DFT results

Q: What does DFT-r2SCAN give for SnGa3Mg (Pmmn)?
A: The energy above the hull (EAH) is 183 meV per atom, the cohesive energy is 2.61 eV per atom, the Fermi-level density of states is 0.39 per eV per atom, the bare Sommerfeld coefficient is 4.55 mJ/(mol K²), the density is 5.58 g cm⁻³ and the formation energy with SOC is 0.089 eV per atom.

Task: estimate the DFT-r2SCAN result for AgPS3 (C2/m).
Answer: S_vib(50 K) 31.0 J/(mol K), S_vib(100 K) 67.5 J/(mol K), S_vib(200 K) 123.5 J/(mol K), S_vib(298 K) 164.0 J/(mol K), S_vib(600 K) 244.5 J/(mol K) and S_vib(1000 K) 306.5 J/(mol K)

Task: estimate the DFT-r2SCAN result for ordered Ba0.5Sr0.5F2 (P4/mmm).
Answer: S_vib(50 K) 6.9 J/(mol K), S_vib(100 K) 26.1 J/(mol K), S_vib(200 K) 62.7 J/(mol K), S_vib(298 K) 89.1 J/(mol K), S_vib(600 K) 138.9 J/(mol K) and S_vib(1000 K) 176.7 J/(mol K)

Q: What does PBEsol+DMFT give for Mn4TiSc (F-43m) (biaxial ε∥ = -1%, (111) plane)?
A: The Sommerfeld coefficient is 38.784 mJ/(mol K²).